Formula	Space group	Method	Result
Rh2ZrAl	Fm-3m	r²SCAN	volume 16 Å³ per atom
K₃GdBr₃Cl₃	#146	r2SCAN+rVV10 shifted to the HSE06 gap	onset of direct absorption at 1 per μm 6.05 eV; calculated onset above band gap 0.06 eV; onset of direct absorption at 10 per μm 7.23 eV; direct absorption at 589 nm 0.00 per μm; efficiency of an ideal solar cell 0.5 μm thick by direct absorption 0.0 %
Ta2V2Mo3	C2/m	r²SCAN	electrons per atom (filled shells, Ta 5d) 4.0; band centre from the Fermi level (filled shells, Ta 5d) -2.08 eV; electrons per atom (filled shells, V 3d) 3.9; band centre from the Fermi level (filled shells, V 3d) -1.37 eV; electrons per atom (filled shells, Mo 4d) 5.3; band centre from the Fermi level (filled shells, Mo 4d) -2.19 eV
BaTm₂NiO₅	#71	r2SCAN+U	rms displacement at 298 K (Ni, a) 0.048 Å; rms displacement at 298 K (Ni, b) 0.085 Å; rms displacement at 298 K (Ni, c) 0.074 Å; rms displacement at 298 K (O, a) 0.085 Å; rms displacement at 298 K (O, b) 0.091 Å; rms displacement at 298 K (O, c) 0.081 Å